{"formula": "SnSe on SnS2", "xc": "r²SCAN+rVV10", "remark": "unreliable, as it has next to no gap", "binding energy [meV/Å²]": 18.5, "spacing [Å]": 3.26, "interface dipole [eV]": -0.632}
{"formula": "ZnPS3/InSe bilayer", "xc": "r²SCAN+rVV10", "binding energy [meV/Å²]": 12.42, "spacing [Å]": 3.522, "interface dipole [eV]": -0.038}
{"formula": "Mo0.75W0.25Te2/MoS2 bilayer", "xc": "r²SCAN+rVV10", "binding energy [meV/Å²]": 17.6, "spacing [Å]": 3.64, "interface dipole [eV]": -0.101}
{"formula": "ZrSeS/GeBi2Te4 bilayer", "xc": "r²SCAN+rVV10", "binding energy [meV/Å²]": 14.0, "spacing [Å]": 3.41, "interface dipole [eV]": 0.188}
{"formula": "GaSe/GaGeTe bilayer", "xc": "r²SCAN+rVV10", "binding energy [meV/Å²]": 12.19, "spacing [Å]": 3.731, "interface dipole [eV]": -0.016}
{"formula": "MgPSe3 on ZrSeS", "xc": "r²SCAN+rVV10", "binding energy [meV/Å²]": 12.8, "spacing [Å]": 3.43, "interface dipole [eV]": -0.100}
{"formula": "HfSSe/Mo0.75W0.25Se2 bilayer", "xc": "r²SCAN+rVV10", "binding energy [meV/Å²]": 15.65, "spacing [Å]": 3.516, "interface dipole [eV]": 0.053}
{"formula": "MoS2/Mo0.25W0.75S2 bilayer", "xc": "r²SCAN+rVV10", "binding energy [meV/Å²]": 17.8, "spacing [Å]": 3.38, "interface dipole [eV]": 0.00591}